Computed values

formula  symmetry  method  formation enthalpy [eV per atom]
rhombohedral Al6PtLa2Ge4  R-3m  DFT (r2SCAN)  -0.7
monoclinic WTaCN  Cm  DFT (r2SCAN)  -0.7
orthorhombic MnDy2SbO7  Imma  r2SCAN+U  -2.9
triclinic Rh13Ni2  P-1  DFT (r2SCAN)  0.2